First-principles data

According to r2SCAN, Zn4InAs3 in R-3m has an ε1 at 633 nm of 20 and an ε″(633 nm) of 15. At the HSE06 + SOC level, n-type conduction in cubic Ag₃TaS₄ in P4̄3m shows a maximum S²σ/τ at 300 K of 12 ×10¹⁰ W/(m K² s), a maximum S²σ/τ at 600 K of 21 ×10¹⁰ W/(m K² s) and a maximum S²σ/τ at 900 K of 24 ×10¹⁰ W/(m K² s). According to r2SCAN+rVV10, Fm-3m LuN(100) on Pm-3m SrTiO3(100) has an interface separation energy of 1.73 J/m2, a shortest interatomic distance across the interface of 2.12 Å and an interface dipole potential step ΔV of -1.28 eV. According to r2SCAN, monoclinic GaNbO₄ in C2/m has an axial thermal expansivity (1/a)(da/dT) at 300 K of 7.1 ppm/°C, a thermal expansion coefficient along the b axis at 300 K of -1.3 ppm/°C and a linear thermal expansion coefficient along the c axis at 300 K of 6.5 ppm/°C. According to r2SCAN+D3(BJ), trigonal ordered SnS₁.₅Te₀.₅ in P3̄m1 (+1% biaxial strain in (0001), no Poisson relaxation) has a softest optical mode frequency at q = 0 (negative if unstable) of 63.91 cm-1. At the r2SCAN+rVV10 level, monoclinic Cs₃GeTe₃ in C2/c (non-spin-polarized) shows a ρ_calc of 4.65 g/cm³ and an atomisation energy per atom of 3.00 eV/atom. At the r2SCAN+U level, trigonal Rb₃Cd₂NiF₉ in P3̄m1 shows a net magnetic moment μ of 0.0 μB/atom. At the r2SCAN+U level, orthorhombic Bi₂MnRuO₈ in Cmmm (absolute temperature 600 K) shows a third-order anharmonic force in classically sampled thermal configurations as a percent of the harmonic force of 23, a percent of heat-carrying phonon scattering due to four-phonon processes of 10 and a percentage contribution of tunneling to thermal conductivity of 14. At the r2SCAN+rVV10 level, Pnma SrZrO3(010) on Fm-3m Pt(100) (remark: it rests on a soft mode; this method missed its lab check) shows a film's static dielectric constant along the surface normal of 34.5. According to HSE06, Zr2CoPtSi2 in C2/m has a DOS near EF (about ±0.2 eV) of 0.338 states/eV per atom, a Hill-averaged shear modulus GH of 120.3 GPa, a Young's modulus (Voigt–Reuss–Hill average) of 299.4 GPa, a ν (Hill average) of 0.244, a longitudinal wave speed cL in a polycrystal of 6.338 km s⁻¹ and a S-wave velocity of the polycrystalline material of 3.687 km s⁻¹. At the r2SCAN+rVV10 level, orthorhombic Mg₂SiSe₄ in Pnma shows an atomic volume of 23 Å3/atom. According to r2SCAN, monoclinic IrV₂S₄ in C2/m has a Curie–Weiss temperature of -385 K.